Simulation summary

When Sc3Cu4Ge2 (scandium copper germanide) (space group P-62m, No. 189) is calculated with r2SCAN, the energy above the ground-state hull is 4 meV/atom, the cohesive energy (E_coh) is 4.50 eV atom⁻¹, the DOS at EF is 0.47 per eV per atom, the γ_bare is 9.99 mJ/(mol K²) and the calculated density is 6.23 g/cm^3.
We ran r2SCAN on intermetallic Mg6Ir2Pt (space group P-3m1, No. 164) and found that its energy above the ground-state hull is 42 meV/atom, its cohesive energy (E_coh) is 3.80 eV atom⁻¹, its DOS at EF is 0.20 per eV per atom, its γ_bare is 4.32 mJ/(mol K²), its calculated density is 8.11 g/cm^3 and its heat of formation with spin-orbit effects included is -0.427 eV atom⁻¹.
When La4Sb3 (space group I-43d) is calculated with ab initio molecular dynamics (r2SCAN+rVV10, at a learned potential's melting point), the latent heat of fusion (AIMD) is 207.9 kJ/mol, the (V_liquid − V_solid)/V_solid at Tm is 7.1 %, the volume per atom of the crystalline phase at the predicted melting temperature (DFT-MD) is 35.94 Å^3/atom, the melt density from ab initio molecular dynamics at the calculated melting temperature is 5.67 g/cm^3, the mean atomic D_liq at the calculated Tm (ab initio MD) is 1.9 10⁻⁵ cm²/s and the liquid-phase Fermi-level DOS from first-principles molecular dynamics at the computed melting point is 0.89 per eV and atom.
We ran r2SCAN+rVV10 on chalcopyrite zinc tin diarsenide (ZnSnAs2) and found that its CV at 50 K is 32.8 J/(mol K), its CV at 100 K is 64.8 J/(mol K), its CV at 200 K is 88.0 J/(mol K), its CV at 298 K is 94.0 J/(mol K), its CV at 600 K is 98.4 J/(mol K) and its CV at 1000 K is 99.2 J/(mol K). Experiment gives it a heat capacity of 96.4 J/(mol K).